When the tetragonal NbP(001)/cubic LuRh2(100) interface is calculated with r2SCAN+rVV10, the shortest distance across is 2.45 Å.
We ran r2SCAN on Ga8PdSc2 [P4/mmm, tetragonal] and found that its electrons per atom (filled shells, Sc 3d) is 2.1, its band centre from the Fermi level (filled shells, Sc 3d) is -2.42 eV, its electrons per atom (filled shells, Pd 4d) is 9.2, its band centre from the Fermi level (filled shells, Pd 4d) is -4.62 eV, its electrons per atom (filled shells, Ga 4s) is 1.1 and its band centre from the Fermi level (filled shells, Ga 4s) is -6.66 eV.
When the point defect Va_O in Na3VO4·3H2O [R3, rhombohedral] (Wyckoff 3a (0, 0, 0.81), at the chemical potential limit that most favors the defect) is calculated with r2SCAN with HSE06 band edges (remark: further charges may be stable), the formation energy with Fermi level at valence band top (charge +1) is 0.01 eV and the formation energy with Fermi level at valence band top (charge 0) is 3.68 eV.
When thiospinel Cr2ZnS4 is calculated with r2SCAN, the density is 3.95 g/cm³, the energy above competing phases is -46 meV/atom and the cohesive energy is 3.97 eV/atom. When it is measured, the density is 4.04 g/cm³ (kalininite).
When SnCu5Y12 [Immm, orthorhombic] is calculated with r2SCAN, the electrons per atom (filled shells, Sn 5p) is 3.4 and the band centre from the Fermi level (filled shells, Sn 5p) is -2.25 eV.
We ran r2SCAN+U+rVV10 on MnSrCl6 [C2/c, monoclinic] and found that its electron effective mass is 2.00 m_e.
We ran r2SCAN on Ca5Pt2Ag [I4/mcm] and found that its electrons per atom (filled shells, Pt 5d) is 9.5, its band centre from the Fermi level (filled shells, Pt 5d) is -3.08 eV, its electrons per atom (filled shells, Ag 4d) is 9.9 and its band centre from the Fermi level (filled shells, Ag 4d) is -4.86 eV.
When CuCo3(PO4)4 [Pm] is calculated with r2SCAN, the energy above hull is 57 meV/atom, the cohesive energy is 4.98 eV/atom and the density is 3.79 g/cm³.